Simulation summary

compound, symmetry, theory, result
orthorhombic Mg-Pd-In compound Mg2Pd2In, Immm, r2SCAN, unscreened Drude plasma energy 6.43 eV; minimum unscreened ħω_p over polarizations 4.89 eV; lowest plasmon energy 11.07 eV; plasmonic quality factor −ε_1/ε_2 at 633 nm 0.93; solar absorptivity of the opaque material 32 %
tetragonal Sc2SnO2 (scandium tin oxide), I4/mmm, r2SCAN, unscreened Drude plasma energy 5.39 eV; minimum unscreened ħω_p over polarizations 0.48 eV; lowest plasmon energy 5.42 eV; solar absorptivity of the opaque material 47 %; spectral width of the indefinite-permittivity range 1.41 eV